First-principles data

r2SCAN+U gives ReCe4Br5 (No. 12) a degree of spin polarization of the current of -37 %.

r2SCAN+U gives Ni3VP4O16 (No. 6) a degree of spin polarization of the current of 100 %.